rhombohedral AgCo (R-3m) was studied in DFT (PBEsol), where its density of states within about 0.2 eV of the Fermi level equals 1.143 states/eV per atom, its mean Fermi velocity equals 3.182 10⁵ m/s, its spin polarisation near the Fermi level equals -74.59 %, its largest spin moment on one atom equals 1.756 μB and its orbital moment of the most magnetic element equals 0.094 μB. Within DFT (PBEsol), rhombohedral AsLaScTe (R3m) is found to have a density of states within about 0.2 eV of the Fermi level of 0.675 states/eV per atom, a mean Fermi velocity of 2.947 10⁵ m/s, a shear modulus (Hill average) of 41.26 GPa, a Young's modulus (Hill average) of 103.8 GPa, an elastic constant C11 of 108.5 GPa and an elastic constant C12 of 44.44 GPa. trigonal Ga2GeRu2 (P-3m1) was studied in HISS, where its density of states within about 0.2 eV of the Fermi level equals 0.368 states/eV per atom. rhombohedral Ga4LiZn5 (R-3m) was studied in DFT (PBEsol) (remark: doubtful: it relaxed to a cell whose proportions differ from the given one's by over 8%), where its density of states within about 0.2 eV of the Fermi level equals 0.308 states/eV per atom. tetragonal As4NiZr2 (P-4m2) was studied in DFT (PBEsol), where its density of states within about 0.2 eV of the Fermi level equals 0.293 states/eV per atom, its shear modulus (Hill average) equals 66.73 GPa, its Young's modulus (Hill average) equals 171.6 GPa, its elastic constant C11 equals 212.0 GPa, its elastic constant C12 equals 98.36 GPa and its elastic constant C13 equals 99.96 GPa. CuAlSn2O6 (R3) (at 16 GPa) was studied in DFT-LDA, where its density of states within about 0.2 eV of the Fermi level equals 0.625 states/eV per atom. The (110) surface of Cs2HgF6 (Fm-3m) (9.6 Å film) was studied in DFT (r2SCAN) (remark: doubtful: the cells may be in different spin or electronic states, so their differences needn't come from the stated change), where its density of states within about 0.2 eV of the Fermi level equals 1.122 states/eV per atom. Within MS2, trigonal C2In2V3Zr (P3m1) is found to have a density of states within about 0.2 eV of the Fermi level of 0.650 states/eV per atom. ScTiPd6 (P4/mmm) (-1% biaxial strain in the (001) plane) was studied in OFR2 (remark: doubtful), where its density of states within about 0.2 eV of the Fermi level equals 0.497 states/eV per atom. Within r2SCAN+rVV10, SrGaSi (P-6m2) is found to have a density of states within about 0.2 eV of the Fermi level of 0.333 states/eV per atom and a mean Fermi velocity of 6.555 10⁵ m/s. Within r2SCAN+SOC, orthorhombic AsIn2N (Pmc21) is found to have a density of states within about 0.2 eV of the Fermi level of 0.045 states/eV per atom. Within hybrid DFT (HSE06), orthorhombic AlCuPt2 (Pmmm) is found to have a density of states within about 0.2 eV of the Fermi level of 0.174 states/eV per atom and an energy relative to the I4/mmm structure of 23.77 meV/atom. tetragonal BaGe2SiZn4 (P4/mmm) was studied in HSE03, where its density of states within about 0.2 eV of the Fermi level equals 0.165 states/eV per atom. Within r2SCAN+rVV10, tetragonal HfTa4W5 (P4/mmm) is found to have a density of states within about 0.2 eV of the Fermi level of 0.887 states/eV per atom. ZnSiAs2 (R3m) was studied in WC, where its density of states within about 0.2 eV of the Fermi level equals 0.149 states/eV per atom. Within N12, SnTi3C2Se2 (P3m1) (at 4 GPa) is found to have a density of states within about 0.2 eV of the Fermi level of 0.380 states/eV per atom. Within DFT (r2SCAN), TiRh5 (Cmmm) is found to have a density of states within about 0.2 eV of the Fermi level of 1.008 states/eV per atom. Within r2SCAN+rVV10, tetragonal Mo2Si (I4/mcm) is found to have a density of states within about 0.2 eV of the Fermi level of 0.718 states/eV per atom. Within BEEF-vdW, V2Ir5Mn (Amm2) is found to have a density of states within about 0.2 eV of the Fermi level of 0.678 states/eV per atom, a spin polarisation near the Fermi level of -26.25 % and a largest spin moment on one atom of 2.343 μB. Within DFT (r2SCAN), cubic CoIn (Pm-3m) is found to have a density of states within about 0.2 eV of the Fermi level of 0.608 states/eV per atom, a mean Fermi velocity of 5.289 10⁵ m/s, a spin polarisation near the Fermi level of -30.05 % and a largest spin moment on one atom of 0.923 μB. Within DFT (r2SCAN), rhombohedral Cl6In2RbTi (R3) (biaxially strained by -1.5% in the (0001) plane) is found to have a density of states within about 0.2 eV of the Fermi level of 0.493 states/eV per atom, a spin polarisation near the Fermi level of 100 % and a largest spin moment on one atom of 0.822 μB. Within DFT (PBEsol), MoPd (Pmma) is found to have a density of states within about 0.2 eV of the Fermi level of 0.804 states/eV per atom and a mean Fermi velocity of 3.804 10⁵ m/s. Within hybrid DFT (HSE06), hexagonal close-packed lutecium is found to have a density of states within about 0.2 eV of the Fermi level of 1.555 states/eV per atom and a mean Fermi velocity of 3.161 10⁵ m/s. hexagonal OZr3 (P6322) (at 10 GPa) was studied in TM, where its density of states within about 0.2 eV of the Fermi level equals 0.620 states/eV per atom.